Calculated properties

| Compound | Space group | Method | Remark | Direction-averaged hole mass m_h (harmonic mean) [m0] |
|---|---|---|---|---|
| orthorhombic Al2MgTe4 | Ama2 | HSE | - | 0.608 |
| tetragonal HfTiPb2O6 | P4mm | PBEsol+U | - | 0.518 |
| trigonal Bi2MgO6 | P-31m | MS-PBEl | doubtful | 4.494 |
| monoclinic MgGeO3 | P2_1/m | SCAN+rVV10 | - | 3.126 |
| monoclinic MgC2 | C2/m | GGA-PBEsol | - | 1.429 |
| trigonal Cd5MgS3Se3 | P3m1 | MS2 | - | 0.375 |
| SrZnC2O6 | R-3 | r²SCAN | - | 2.710 |
| monoclinic Zr3PbSrO8 | Cm | LDA | doubtful | 1.338 |